Calculated properties

Task: estimate the r2SCAN+rVV10 result for Al2SnO5 (C2/c).
Answer: E_f -2.78 eV/atom

Task: estimate the r2SCAN with HSE06 band edges result for Mg on Zr's site in MgZrN2 (R-3m) (in the growth that favours it most) (remark: further charges may be stable).
Answer: ΔEf(q = 0) with the Fermi energy at the VBM 3.44 eV, ΔEf(q = -1) with the Fermi energy at the VBM 3.45 eV and ΔEf(q = -2) with the Fermi energy at the VBM 3.47 eV